DFT results

| crystal | symmetry | system | functional | frequency below which phonons contribute 50% of κL in 100 nm grains [1/cm] | frequency below which phonons contribute 90% of κL in 100 nm grains [1/cm] |
|---|---|---|---|---|---|
| Ba3Si2B6O16 | P-1 | at 300 kelvin | r²SCAN | 79 | 351 |